Q: What does r2SCAN+rVV10 give for Y6Sb5S in C2/m?
A: The width of the hyperbolic frequency range is 0.00 eV and the average interband contribution to Im(ε) in the 800–2500 nm range is 3.7.

Q: What does DFT-r2SCAN give for Sm2CoGa8 in P4/mmm?
A: The ideal tensile strength along the c axis is 9.08 GPa.

Task: estimate the SCAN result for FeCoNi2 in P4/mmm (+2% biaxial strain in (001), no Poisson relaxation).
Answer: D(E) averaged from about 0.2 eV below to about 0.2 eV above E_F 0.569 states/eV per atom, average v_F 4.208 10⁵ m/s, DOS spin polarization near E_F -49.18 % and largest on-site spin moment 3.047 Bohr magnetons

Q: What does DFT-HSE06 give for MoAs2 in C2/m (-2% (010) biaxial strain)?
A: The D(E) averaged from about 0.2 eV below to about 0.2 eV above E_F is 0.230 states/eV per atom.

Q: What does DFT-r2SCAN give for Nb5B2As in I4/mcm?
A: The optical reflectivity R at 450 nm is 49 %, the optical reflectivity R at 550 nm is 51 %, the optical reflectivity R at 633 nm is 53 % and the optical reflectivity R at 650 nm is 54 %.

Q: What does DFT-r2SCAN give for Pr2Co2SiC in Immm?
A: The number of 5d electrons per praseodymium atom in filled states is 2.1, the DOS-weighted average of E − E_F over occupied Pr 5d states is -2.41 eV, the number of 3d electrons per cobalt atom in filled states is 7.9, the DOS-weighted average of E − E_F over occupied Co 3d states is -2.15 eV, the number of 3p electrons per silicon atom in filled states is 3.1 and the DOS-weighted average of E − E_F over occupied Si 3p states is -3.07 eV.

Q: What does DFT-r2SCAN give for ScMgPd4Sn2 in R-3m?
A: The volume-normalized absorption cross section of a small nanosphere in water (400–700 nm) is 20 μm²/μm³ and the volume-normalized absorption cross section of a small nanosphere in water (700–1350 nm) is 9.4 μm²/μm³.

Q: What does r2SCAN+rVV10 give for Sr8AuSb5 in I-4?
A: The V/N is 34.8 A^3/atom.

Q: What does DFT-r2SCAN give for Fe7Pb in I4/mmm?
A: The V/N is 13.2 A^3/atom.

Q: What does DFT-r2SCAN give for Nb2Ga3Al4 in C2/m (remark: metallic, and in good metals electrons carry most of the heat)?
A: The Pugh ratio (K/G) is 1.75, the speed of longitudinal sound waves is 6.01 km/s, the transverse acoustic velocity is 3.42 km/s, the mean acoustic wave velocity is 3.80 km/s, the Debye characteristic temperature is 449 K and the minimum lattice thermal conductivity κ_min is 1.1 W/mK.

Q: What does DFT-PBEsol give for FeSbP in Pmn21 (fixed RuSbP cell)?
A: The D(E) averaged from about 0.2 eV below to about 0.2 eV above E_F is 0.509 states/eV per atom, the G_VRH is 78.48 GPa, the Hill Young's modulus E_H is 179.6 GPa, the isotropic Poisson ratio (VRH) is 0.144, the polycrystalline longitudinal sound velocity is 5.353 km/s and the polycrystalline shear wave velocity is 3.452 km/s.

Q: What does DFT-r2SCAN give for NaRhTeO6 in P-31c?
A: The net magnetization is 0.22 μ_B/atom.